Computed values

According to PBEsol+DMFT, WRhCoCu (F-43m) has a Sommerfeld coefficient γ of 13.772 mJ/(mol K²).
According to PBEsol+DMFT, Zr6TiVN2 (Cm) has a Sommerfeld coefficient γ of 30.28 mJ/(mol K²).
In the lab, NbSe2 (P63/mmc) shows a Sommerfeld coefficient of 20.49 mJ/(mol K²). At the PBEsol+DMFT level, NbSe2 (Cm) shows a Sommerfeld coefficient γ of 7.899 mJ/(mol K²).
According to PBEsol+DMFT, TaVGe2Si2 (Amm2) has a Sommerfeld coefficient γ of 5.952 mJ/(mol K²).
According to PBEsol+DMFT, TiCo4Cu (F-43m) has a Sommerfeld coefficient γ of 71.64 mJ/(mol K²).
At the PBEsol+DMFT level, TaMoAsSb (Imm2) shows a Sommerfeld coefficient γ of 3.944 mJ/(mol K²).
At the PBEsol+DMFT level, L12 TiNi3 (Pm-3m) shows a Sommerfeld coefficient γ of 3.544 mJ/(mol K²).
Experimentally, FeSi (cubic, P213) has a Sommerfeld coefficient of 5.1 mJ/(mol K²) (linear term below 0.1 K, from defect-induced carriers). At the PBEsol+DMFT level, FeSi (Pm-3m) (at 12 GPa) shows a Sommerfeld coefficient γ of 2.032 mJ/(mol K²).
At the PBEsol+DMFT level, Co2AgS4 (Fd-3m) (7.5 GPa) shows a Sommerfeld coefficient γ of 10.129 mJ/(mol K²).
At the PBEsol+DMFT level, TiTa2Ru (F-43m) (at 9 GPa) shows a Sommerfeld coefficient γ of 10.000 mJ/(mol K²).
At the PBEsol+DMFT level, YCo3NiSn (P2/m) shows a Sommerfeld coefficient γ of 65.64 mJ/(mol K²).
According to PBEsol+DMFT, V2Al2Zn (P-1) has a Sommerfeld coefficient γ of 13.140 mJ/(mol K²).